DFT results

We ran r²SCAN+rVV10 on CsK2CeI8 (space group P2/m) and found that its energy above the hull (EAH) is 38 meV atom⁻¹, its cohesion energy is 2.97 eV/atom, its total DOS at the Fermi energy is 0.31 per eV per atom, its unenhanced Sommerfeld coefficient γ is 8.8 mJ/(mol K²), its crystallographic density D_x is 4.45 g/cm³ and its spin-orbit-corrected formation energy per atom is -1.409 eV/atom.